DFT results

Q: What does a hydrogen-like model (on r2SCAN's band mass) give for Sn on the Cd site (Sn_Cd) in CdIn2SnAs4 in I-42m (remark: a hydrogen-like estimate)?
A: The HSE06 donor ionization energy is 0.00 eV and the depth of the deepest CTL from the closest band edge (HSE06 hybrid functional) is 0.01 eV.

Q: What does r2SCAN+U shifted to the HSE06 gap give for RbMnP2O7 in P21/c?
A: The absorption threshold for vertical transitions at α = 1 μm⁻¹ is 3.17 eV, the calculated onset–gap separation (E_onset − E_gap) is 0.04 eV, the optical absorption coefficient for vertical transitions at a wavelength of 589 nm is 0.00 per μm and the photovoltaic efficiency limit of a 0.5 μm film from direct optical transitions is 2.7 %.

Q: What does r2SCAN meta-GGA give for Cr4AlSiC2 in P-6m2?
A: The C 2p PDOS per atom integrated over occupied states is 3.2 and the occupied C 2p band center relative to the Fermi level is -5.01 eV.

Task: estimate the HSE06 hybrid DFT result for the Y-F pair (Y_Ca–F_i) in CaF2 in Fm-3m.
Answer: transition level ε(+/0) measured from the VBM 1.38 eV and transition level ε(+/0) measured down from the CBM 8.07 eV